Q: What does HSE06 give for TiSb(PO4)3 (R3c)?
A: The theoretical minimum direct energy gap is 4.52 eV, the theoretical SOC-corrected band gap is 4.53 eV and the theoretical smallest direct gap including spin–orbit coupling (SOC) is 4.53 eV.

Q: What does r²SCAN+rVV10 give for TaHS2 (R3m)?
A: The theoretical minimum direct energy gap is 2.49 eV and the theoretical SOC-corrected band gap is 2.14 eV.

Task: estimate the HSE06 result for YCo4Au3O12 (Im-3).
Answer: theoretical minimum direct energy gap 2.83 eV and theoretical SOC-corrected band gap 2.80 eV

Q: What does HSE06 give for C15H12BrClN2O3 (Cc)?
A: The theoretical minimum direct energy gap is 3.26 eV and the theoretical SOC-corrected band gap is 3.26 eV.